Simulation summary

rVV10 gives BaSSrTe (R3m) a unit-cell volume (hexagonal axes, 12 atoms) of 424.0 Å³.
r2SCAN predicts that InS2Sb (P4/mmm) has a unit cell volume (Z = 1) of 92.90 Å³.
r²SCAN+D3(BJ) gives Cu2HfTe3 (P21/m) a unit cell volume (Z = 2) of 305.6 Å³.
r2SCAN gives CoNi2Ge2 (P21/m) a conventional cell volume of 750.6 Å³ and a number of atoms in the cell of 60.
PET-OMat-S (machine-learned potential) gives Al2Cu2Pt (C2/m) a conventional cell volume (10 atoms) of 136.1 Å³.
PBEsol predicts that Cd3HgS4 (R3m) has a conventional cell volume (hexagonal axes) of 596.7 Å³ and a number of formula units Z of 3.
r2SCAN predicts that InLa3N2 (P63/mmc) has a unit cell volume (Z = 2) of 280.4 Å³ and a volume per atom of 23.37 Å³.
vdW-DF3-opt2 predicts that Ba2ZnWO6 (Fm-3m) has a unit cell volume of 536.0 Å³ and a number of formula units Z of 4.
r2SCAN gives NaLa4AuO8 (Cmmm) a cell volume V (28 atoms) of 424.2 Å³.
PBEsol predicts that AgBaSiZn2 (I4mm) has a unit cell volume (10 atoms) of 209.0 Å³.
PBEsol+U predicts that CrO3Ru (R3c) (remark: not the ground state) has a unit cell volume (hexagonal axes, 30 atoms) of 302.0 Å³ and a volume per atom of 10.07 Å³.
r2SCAN gives Ca2O4Rh (Cmmm) a unit cell volume of 197.7 Å³ and a number of atoms in the cell of 14.
r2SCAN predicts that YSi2 (P6/mmm) has a volume of the conventional unit cell (Z = 1) of 57.30 Å³.
r²SCAN+rVV10 predicts that Ba6Cl2S3Se (C2/m) has a unit-cell volume (24 atoms) of 781.4 Å³.
LDA gives I6InPbSc (P312) a volume of the conventional unit cell (Z = 1) of 353.1 Å³.
PBEsol gives GeSi2 (P-3m1) a cell volume of 250.3 Å³ and a number of atoms in the cell of 12.
r2SCAN gives Cu2GeO5 (P21/m) a volume of the conventional unit cell (Z = 2) of 193.3 Å³.
MACE-MPA-0 (machine-learned potential) gives cubic sodium metatantalate a volume of the unit cell (Z = 1) of 63.19 Å³.
PET-OMat-S (machine-learned potential) predicts that Ni2MnIn (Fm-3m) has a volume of the unit cell of 220.5 Å³ and a number of formula units Z of 4.
r²SCAN+rVV10 predicts that C6H18FeHgN4S5Sb2 (P-1) has a unit cell volume (Z = 2) of 858.4 Å³.
r2SCAN predicts that α-PbO2-type tin(IV) oxide has a unit-cell volume of 142.4 Å³ and a number of atoms in the cell of 12.
SevenNet-l3i5+D3(BJ) (machine-learned potential) gives Cl2FHSr2 (P-4m2) a volume of the unit cell (Z = 1) of 118.1 Å³ and a volume per atom of 19.69 Å³.
r2SCAN predicts that Sr3WO6 (R-3) has a unit cell volume (hexagonal axes, Z = 6) of 959.4 Å³ and a volume per atom of 15.99 Å³.
PBEsol predicts that Cl4In2NaTl (P2/m) has a volume of the unit cell of 232.3 Å³ and a number of atoms in the cell of 8.
r2SCAN gives CrZn3 (I4/mmm) a unit-cell volume (Z = 4) of 228.0 Å³.
r2SCAN predicts that CoPdPt (Cmcm) has a unit-cell volume (Z = 4) of 166.4 Å³.
PET-OMat-S (machine-learned potential) predicts that C2MoNb (P-6m2) has a unit cell volume (4 atoms) of 44.21 Å³.
HSE06+D3(BJ) predicts that HfS2Se2Ti (P2/m) has a unit cell volume of 124.8 Å³, a number of formula units Z of 1 and a volume per atom of 20.80 Å³.
r²SCAN+rVV10 predicts that tetragonal spinel lithium zinc niobate (P4322) has a cell volume V of 305.2 Å³, a number of formula units Z of 4 and a volume per atom of 10.90 Å³.
r²SCAN+U predicts that Mn2VO5 (C2/c) has a cell volume (32 atoms) of 393.9 Å³.
PW91 predicts that ZnGeN2 (P3m1) has a conventional cell volume of 47.91 Å³, a number of formula units Z of 1 and a volume per atom of 11.98 Å³.
r2SCAN gives Zn16AsS15 (I-43m) a volume of the conventional unit cell of 1263 Å³ and a number of atoms in the cell of 64.